Simulation summary

With r2SCAN+U, we obtain for AlVW2O8 (aluminum vanadium tungsten oxide) (space group P2/c, #13) (at 600 kelvin) a median free path (heat carriers) of 30 nm, a median speed (heat carriers) of 3.2 km/s and a median lifetime (heat carriers) of 7.4 ps.